Calculated properties

| formula | space group | theory | result |
|---|---|---|---|
| K4H2S | I41/amd, no. 141 | r2SCAN+rVV10 | conventional cell volume (Z = 4) 768.0 Å³; volume per atom 27.43 Å³ |
| Co2Pd2SiGe | Pm, no. 6 | GGA-PBE | conventional cell volume (12 atoms) 158.0 Å³ |
| NiSc3O6 | Ibca, no. 73 | r2SCAN+U | conventional cell volume 908.0 Å³; number of atoms in the cell 80 |
| BaScLiSSe2 | Cmcm, no. 63 | HISS | conventional cell volume (Z = 4) 558.9 Å³ |
| YSc2Pd3 | P4/mmm | r2SCAN-L | conventional cell volume (Z = 1) 114.9 Å³ |
| TaSn2 | Fddd, no. 70 | r2SCAN meta-GGA | conventional cell volume (Z = 16) 1072 Å³ |
| Na2Au2ThTe4 | C2/m | r2SCAN+rVV10 | conventional cell volume (Z = 2) 514.6 Å³ |
| InAlP2 | I-42d, no. 122 | HSE06 hybrid DFT | conventional cell volume (16 atoms) 365.4 Å³ |